trigonal Cu2Ni (P-3m1, No. 164) / EAM (force field) / conventional cell volume (3 atoms): 34.56 Å³
orthorhombic Ag2CdS2Se2Si (Fmm2, No. 42) / BEEF-vdW / volume of the conventional unit cell: 808.6 Å³ / number of atoms in the cell: 32 / volume per atom: 25.27 Å³
trigonal Al6H4Li5 (P-3m1, No. 164) / r2SCAN+rVV10 / cell volume V (Z = 1): 176.5 Å³
monoclinic AlAsGa4P4 (Cm, No. 8) / GFN1-xTB (tight binding) / conventional cell volume: 448.5 Å³ / number of formula units Z: 2